DFT results

r²SCAN gives TaW7 [P4/mmm] a thermal pressure coefficient along the a axis at 300 K of 3.8 MPa/K, a compressive thermal stress along b per unit temperature rise in a fixed cell at 300 K of 3.8 MPa/K and a temperature derivative of thermal pressure in the c direction at 300 K of 3.9 MPa/K.
r²SCAN gives silicon dioxide [I-42d] a thermal pressure coefficient along the a axis at 300 K of 0.61 MPa/K, a compressive thermal stress along b per unit temperature rise in a fixed cell at 300 K of 0.61 MPa/K and a temperature derivative of thermal pressure in the c direction at 300 K of -0.16 MPa/K.